Computed values

Calculations on I4BrCl in P1 with r²SCAN+D3(BJ) yield a mean nearest-neighbour (NN) separation for chlorine of 2.519 angstrom.